When In₂Na₂S₃Te (C2) is calculated with DFT (r2SCAN), the static ε_r is 8.1.

We ran DFT-PBEsol on KScSeTe (R3m) and found that its static ε_r is 16.3.

When tetragonal LaO₄V (I4₁/amd) (P = 1.5 GPa) is calculated with DFT-PBEsol, the static ε_r is 12.1.

We ran DFT (r2SCAN) on AsB₄NP₂ (Cm) (remark: doubtful) and found that its static ε_r is 19.7.

We ran r²SCAN and HSE06 on Cu4O(AsO4)2 (P-1) and found that its static ε_r is 9.6.

When DyNbO4 (C2/c) is measured, the static permittivity is 17.8 (ceramic, microwave frequency (GHz)). When DyNbO₄ (I4₁/a) is calculated with DFT (r2SCAN), the static ε_r is 18.6.

Experiment gives CaO6V2 (C2/m) a static permittivity of 10.2 (ceramic, microwave frequency). When CaO₆V₂ (C2/m) is calculated with PBE+U (remark: it relaxed far from the starting structure), the static ε_r is 11.4.

When Cl₃CuRb₂ (Pnma) is calculated with r²SCAN and r²SCAN+rVV10, the static ε_r is 5.3.

When In₂S₂Se₃ (Cm) is calculated with DFT-PBEsol, the static ε_r is 21.4.

We ran r²SCANh on Ag₂O₄SiZn (Pc) and found that its static ε_r is 8.9.

When Ba₂F₅O₈Si₂Y₃ (Pba2) is calculated with DFT (r2SCAN), the static ε_r is 10.7.

When BBe₂FO₃ (R3̄c) is calculated with DFT (r2SCAN), the static ε_r is 4.1.

When Ga₂Te₅ (I4/m) ([001]–[110] shear strain: +2.4%) is calculated with DFT (r2SCAN), the static ε_r is 21.6.

We ran DFT (r2SCAN) on BiLa₃O₁₂Sc₄ (P1) (+2% (001) biaxial strain) and found that its static ε_r is 41.1.

When Mg₄MnTe₅ (I4̄) is calculated with r²SCAN+rVV10, with HSE06's ε∞, the static ε_r is 7.4.

When Li2TlAsO4 (I-42m) is calculated with GAM, the static ε_r is 13.6.

We ran DFT-PBEsol on CdHgMg₂S₅Zn (Cm) and found that its static ε_r is 9.7.

We ran r²SCAN+D3(BJ)-ATM on CdCN2 (R-3m) and found that its static ε_r is 10.8.

We ran DFT (r2SCAN) on Br₂Cl₂MgRb₂ (I4/mmm) and found that its static ε_r is 6.4.

When S₂Sb₂Se (R3̄m) is calculated with r²SCAN and r²SCAN+rVV10, the static ε_r is 194.0.

When LaLiO₆Sn₂ (R3) is calculated with DFT (r2SCAN), the static ε_r is 32.9.

When BeSe₂Zn (I4̄2d) is calculated with DFT (r2SCAN), the static ε_r is 8.7.

We ran r²SCAN+U, with HSE06's ε∞ on MgO₁₀V₄ (P1̄) and found that its static ε_r is 17.2.

When LiNa₃O₇P₂ (C222₁) is calculated with DFT (r2SCAN), the static ε_r is 7.3.